| Compound | Space group | Method | Result |
|---|---|---|---|
| SrLaSn2 | Pmc21 | r2SCAN | average Sr Bader charge 1.31 e; average La Bader charge 1.29 e; average Sn Bader charge -1.30 e |
| Ta6FeBi2 | P-62m | WC | volume per atom 18.6 Å³/atom |